Computed values

Within DFT-r2SCAN, Ca4Bi2O (Pnma) (elements: metals) (remark: another defect is cheaper) is found to have an energy of the cheapest swap of two unlike atoms of 7.58 eV.
WCo2Zn (Fm-3m) (elements: metals) was studied in DFT-r2SCAN, where its energy of the cheapest swap of two unlike atoms equals 1.03 eV.
Within r2SCAN+rVV10, Cu2InBSe4 (I-42m) (elements: metals) is found to have an energy of the cheapest swap of two unlike atoms of 0.90 eV.